Computed values

Formula & Space group & Theory & Remark & Result \\
\hline
CaMgSc4O8 & R3m & r2SCAN shifted to the HSE06 gap & - & photon energy at which the direct absorption coefficient reaches 1 μm⁻¹ 6.01 eV; calculated absorption onset relative to the band gap 0.36 eV; photon energy at which the direct absorption coefficient reaches 10 μm⁻¹ 6.21 eV; optical absorption coefficient for vertical transitions at a wavelength of 589 nm 0.00 per μm; ideal PCE at 0.5 μm absorber thickness (direct transitions only) 0.0 % \\
BiTa3(PO4)6 & R3 & r2SCAN shifted to the HSE06 gap & - & photon energy at which the direct absorption coefficient reaches 1 μm⁻¹ 4.61 eV; calculated absorption onset relative to the band gap 0.04 eV; photon energy at which the direct absorption coefficient reaches 10 μm⁻¹ 5.26 eV; optical absorption coefficient for vertical transitions at a wavelength of 589 nm 0.00 per μm; ideal PCE at 0.5 μm absorber thickness (direct transitions only) 0.0 % \\
LiDyO2 & P21/c & r2SCAN shifted to the HSE06 gap & 4f levels left out & photon energy at which the direct absorption coefficient reaches 1 μm⁻¹ 5.81 eV; calculated absorption onset relative to the band gap 0.20 eV; photon energy at which the direct absorption coefficient reaches 10 μm⁻¹ 6.71 eV; optical absorption coefficient for vertical transitions at a wavelength of 589 nm 0.00 per μm; ideal PCE at 0.5 μm absorber thickness (direct transitions only) 0.0 % \\
AcBr2F & R3m & r2SCAN+rVV10 shifted to the HSE06 gap & - & photon energy at which the direct absorption coefficient reaches 1 μm⁻¹ 5.78 eV; calculated absorption onset relative to the band gap 0.46 eV; photon energy at which the direct absorption coefficient reaches 10 μm⁻¹ 6.64 eV; optical absorption coefficient for vertical transitions at a wavelength of 589 nm 0.00 per μm; ideal PCE at 0.5 μm absorber thickness (direct transitions only) 0.0 % \\
CaIn2F8 & C2/m & r2SCAN shifted to the HSE06 gap & - & photon energy at which the direct absorption coefficient reaches 1 μm⁻¹ 6.51 eV; calculated absorption onset relative to the band gap 0.10 eV; photon energy at which the direct absorption coefficient reaches 10 μm⁻¹ 7.40 eV; optical absorption coefficient for vertical transitions at a wavelength of 589 nm 0.00 per μm; ideal PCE at 0.5 μm absorber thickness (direct transitions only) 0.0 % \\
Cs2ZrI2Br4 & I4/mmm & r2SCAN+rVV10 shifted to the HSE06 gap & - & photon energy at which the direct absorption coefficient reaches 1 μm⁻¹ 3.30 eV; calculated absorption onset relative to the band gap 0.17 eV; photon energy at which the direct absorption coefficient reaches 10 μm⁻¹ 3.48 eV; optical absorption coefficient for vertical transitions at a wavelength of 589 nm 0.00 per μm; ideal PCE at 0.5 μm absorber thickness (direct transitions only) 2.3 % \\
ilmenite-type TlSbO3 & - & r2SCAN+rVV10 shifted to the HSE06 gap & - & photon energy at which the direct absorption coefficient reaches 1 μm⁻¹ 3.53 eV; calculated absorption onset relative to the band gap 0.27 eV; photon energy at which the direct absorption coefficient reaches 10 μm⁻¹ 3.79 eV; optical absorption coefficient for vertical transitions at a wavelength of 589 nm 0.00 per μm; ideal PCE at 0.5 μm absorber thickness (direct transitions only) 1.0 % \\
Cs3BaGe2Cl9 & P-3m1 & r2SCAN+rVV10 shifted to the HSE06 gap & - & photon energy at which the direct absorption coefficient reaches 1 μm⁻¹ 3.34 eV; calculated absorption onset relative to the band gap 0.02 eV; photon energy at which the direct absorption coefficient reaches 10 μm⁻¹ 3.65 eV; optical absorption coefficient for vertical transitions at a wavelength of 589 nm 0.00 per μm; ideal PCE at 0.5 μm absorber thickness (direct transitions only) 2.0 % \\
Na2PbUCl8 & P2/m & r2SCAN+U shifted to the HSE06 gap & - & photon energy at which the direct absorption coefficient reaches 1 μm⁻¹ 3.95 eV; calculated absorption onset relative to the band gap 1.14 eV; photon energy at which the direct absorption coefficient reaches 10 μm⁻¹ 5.04 eV; optical absorption coefficient for vertical transitions at a wavelength of 589 nm 0.00 per μm \\
KLiZn2Cl6 & C2/c & r2SCAN+rVV10 shifted to the HSE06 gap & - & photon energy at which the direct absorption coefficient reaches 1 μm⁻¹ 5.80 eV; calculated absorption onset relative to the band gap 0.07 eV; photon energy at which the direct absorption coefficient reaches 10 μm⁻¹ 6.37 eV; optical absorption coefficient for vertical transitions at a wavelength of 589 nm 0.00 per μm; ideal PCE at 0.5 μm absorber thickness (direct transitions only) 0.0 % \\
Dy2CdGe4O12 & P-1 & r2SCAN shifted to the HSE06 gap & 4f levels left out & photon energy at which the direct absorption coefficient reaches 1 μm⁻¹ 4.98 eV; calculated absorption onset relative to the band gap 0.31 eV; photon energy at which the direct absorption coefficient reaches 10 μm⁻¹ 6.06 eV; optical absorption coefficient for vertical transitions at a wavelength of 589 nm 0.00 per μm; ideal PCE at 0.5 μm absorber thickness (direct transitions only) 0.0 % \\
Cd2(SeO4)(OH)2 & C2/c & r2SCAN shifted to the HSE06 gap & - & photon energy at which the direct absorption coefficient reaches 1 μm⁻¹ 4.59 eV; calculated absorption onset relative to the band gap 0.73 eV; photon energy at which the direct absorption coefficient reaches 10 μm⁻¹ 5.56 eV; optical absorption coefficient for vertical transitions at a wavelength of 589 nm 0.00 per μm; ideal PCE at 0.5 μm absorber thickness (direct transitions only) 0.0 % \\
barium pyroarsenate (Ba2As2O7) & P-1 & r2SCAN shifted to the HSE06 gap & - & photon energy at which the direct absorption coefficient reaches 1 μm⁻¹ 6.06 eV; calculated absorption onset relative to the band gap 0.47 eV; photon energy at which the direct absorption coefficient reaches 10 μm⁻¹ 6.71 eV; optical absorption coefficient for vertical transitions at a wavelength of 589 nm 0.00 per μm; ideal PCE at 0.5 μm absorber thickness (direct transitions only) 0.0 % \\
K3Mn2Br2Cl5 & I4/mmm & r2SCAN+U+rVV10 shifted to the HSE06 gap & - & photon energy at which the direct absorption coefficient reaches 1 μm⁻¹ 5.47 eV; calculated absorption onset relative to the band gap 0.23 eV; photon energy at which the direct absorption coefficient reaches 10 μm⁻¹ 5.86 eV; optical absorption coefficient for vertical transitions at a wavelength of 589 nm 0.00 per μm; ideal PCE at 0.5 μm absorber thickness (direct transitions only) 0.0 % \\
C8H9NO3 & P-1 & r2SCAN+rVV10 shifted to the HSE06 gap & - & photon energy at which the direct absorption coefficient reaches 1 μm⁻¹ 3.52 eV; calculated absorption onset relative to the band gap 0.04 eV; photon energy at which the direct absorption coefficient reaches 10 μm⁻¹ 3.60 eV; optical absorption coefficient for vertical transitions at a wavelength of 589 nm 0.00 per μm; ideal PCE at 0.5 μm absorber thickness (direct transitions only) 1.2 % \\
tetragonal bismuth oxychloride & - & r2SCAN+rVV10 shifted to the HSE06 gap & - & photon energy at which the direct absorption coefficient reaches 1 μm⁻¹ 4.21 eV; calculated absorption onset relative to the band gap 0.63 eV; photon energy at which the direct absorption coefficient reaches 10 μm⁻¹ 4.97 eV; optical absorption coefficient for vertical transitions at a wavelength of 589 nm 0.00 per μm; ideal PCE at 0.5 μm absorber thickness (direct transitions only) 0.0 % \\